Calculated properties

Crystal, Functional, Remark, Allen-Feldman thermal conductivity at 300 K [W/(m K)], Thermal diffusivity at 300 K [mm²/s]
a-(SnO2)0.816(Ga2O3)0.117(ZrO2)0.067, r2SCAN+rVV10, a learned potential made the glass; this method failed its lab check; its conductivities tend to be low, 0.874, 0.347